orthorhombic HfTi2N2 [Immm, No. 71] by optB88-vdW => cell volume 123.6 Å³, number of formula units Z 2, volume per atom 12.36 Å³
tetragonal Sn3GeO8 [I-42m, No. 121] by GGA-PBEsol => unit-cell volume (24 atoms) 260.1 Å³
SmRh2 [Fd-3m] by HSE06+D3 => volume of the conventional unit cell (Z = 8) 407.3 Å³
rhombohedral Li2ZrTeO6 [R3, No. 146] by GGA-PBEsol => unit cell volume (hexagonal axes, 30 atoms) 322.5 Å³
wurtzite CdS [P63mc] by PBEsol+D3 => volume of the unit cell 96.97 Å³, number of atoms in the cell 4
monoclinic zinc metasilicate [C2/m, No. 12] by GGA-PBE => volume of the conventional unit cell (Z = 4) 196.1 Å³, volume per atom 9.805 Å³
body-centered cubic vanadium by rVV10 => unit cell volume 27.20 Å³, number of atoms in the cell 2
Heusler Pd2ZrSn by r²SCAN => unit cell volume (16 atoms) 286.6 Å³